orthorhombic MgSiN2 (Pna21, No. 33), (001) plane strained biaxially by -0.8% / r2SCAN+D4 / strain energy E_s: 1.983 meV/atom / mean in-plane stress (negative in compression): -3.575 GPa
ordered Hf0.5Zr0.5S0.25Se1.75 (P3m1, No. 156), (0001) plane strained biaxially by +1.5% / r2SCAN+rVV10 / strain energy E_s: 4.859 meV/atom / mean in-plane stress (negative in compression): 2.093 GPa
Y2Pt3Pd3 (Pmmm), +3% biaxial strain in the (001) plane / SevenNet-0 (machine-learned potential) / strain energy E_s: 12.46 meV/atom / mean in-plane stress (negative in compression): 3.515 GPa
Cu2Al2SeS3 (C2), +2% uniaxial strain along [010] / r²SCAN / strain energy E_s: 1.530 meV/atom / stress along the uniaxial loading direction (positive for tension): 1.301 GPa
C28H16N2 (C2/c, No. 15), [010], [001] shear strain component = +3.6% / r2SCAN+D3(BJ) / strain energy E_s: 0.081 meV/atom / τ: 0.076 GPa
ordered Ga0.25Al0.75P0.25As0.75 (Amm2, No. 38), (001) plane strained biaxially by -1.5% / GFN1-xTB (tight binding) / strain energy E_s: 2.798 meV/atom / mean in-plane stress (negative in compression): -1.396 GPa
AcAgOSe (P4/nmm, No. 129), (110) plane strained biaxially by +1.5% / DFT-LDA / strain energy E_s: 3.363 meV/atom / mean in-plane stress (negative in compression): 1.864 GPa
SrCa3Te2S2 (Cmmm), -1.5% biaxial strain in the (001) plane / PET-MAD-S 1.6 (machine-learned potential) / strain energy E_s: 3.812 meV/atom / mean in-plane stress (negative in compression): -1.455 GPa
CdB2O4 (Cccm, No. 66), [100] axis strained by +1.6%, remaining dimensions unchanged / r²SCAN / strain energy E_s: 3.587 meV/atom / stress along the uniaxial loading direction (positive for tension): 7.623 GPa
MgGeN2 (R-3m, No. 166), under uniaxial strain of +1% in the [1-100] direction / WC / strain energy E_s: 1.192 meV/atom / stress along the uniaxial loading direction (positive for tension): 3.863 GPa
half-Heusler YNiBi (F-43m), +2% biaxial strain in the (001) plane, other dimensions held / r²SCAN / strain energy E_s: 11.35 meV/atom / mean in-plane stress (negative in compression): 3.977 GPa
CuZn3Te4 (P-43m, No. 215), (110) plane strained biaxially by +2% / DFT-LDA / strain energy E_s: 5.256 meV/atom / mean in-plane stress (negative in compression): 1.578 GPa
ordered Mg0.25Cd0.5Hg0.25Se (I-42m, No. 121), (001) plane strained biaxially by -1.2% / PET-MAD-S 1.6 (machine-learned potential) / strain energy E_s: 1.125 meV/atom / mean in-plane stress (negative in compression): -0.520 GPa
paraelectric BaAl2O4, (0001) plane strained biaxially by -2.4% / r²SCAN / strain energy E_s: 11.52 meV/atom / mean in-plane stress (negative in compression): -5.082 GPa
SnTaNbO6 (Cm, No. 8), (001) plane strained biaxially by +0.5% / GGA-PBEsol / strain energy E_s: 0.459 meV/atom / mean in-plane stress (negative in compression): 1.016 GPa
In3PAs2 (Imm2, No. 44), (001) plane strained biaxially by +0.8% / GFN1-xTB (tight binding) / strain energy E_s: 0.579 meV/atom / mean in-plane stress (negative in compression): 0.424 GPa